Computed values

tetragonal LiClF (space group I4/mmm) / PBEsol / atomic volume: 15 Å³ per atom